First-principles data

DFT-r2SCAN run on Co₇Ni [Pmm2] (remark: another spin order may be lower) finished: magnetic moment = 12.98 μB/formula unit
DFT-PBEsol run on Ti₅Te [C2/m] finished: magnetic moment = 0.00 μB/formula unit
r2SCAN+U run on cubic CeO₂ finished: magnetic moment = 0.00 μB/formula unit
DFT-r2SCAN run on TmPdH₃ [Pm3̄m] (remark: 4f moments left out) finished: magnetic moment = 0.00 μB/formula unit
PBEsol+SOC run on MgCe [Pm-3m] (remark: doubtful) finished: magnetic moment = 0.38 μB/formula unit
DFT-HSE06 run on SrCo2Sb2 [I4/mmm] finished: magnetic moment = 3.37 μB/formula unit
r2SCAN+rVV10 run on SbNS₂Cl₆ [Immm] finished: magnetic moment = 0.00 μB/formula unit
r2SCAN+rVV10 run on zinc-blende BeS [F4̄3m] finished: magnetic moment = 0.00 μB/formula unit
DFT-r2SCAN run on Ba₂Fe₃B₅ [C2] finished: magnetic moment = 0.00 μB/formula unit
DFT-r2SCAN run on NiPt3Zn4 [Cmmm] finished: magnetic moment = 0.00 μB/formula unit
DFT-PBEsol run on PuOs₂Si₂ [I4/mmm] finished: magnetic moment = 4.97 μB/formula unit
DFT (LDA) run on TiCo [Pm-3m] finished: magnetic moment = 0.00 μB/formula unit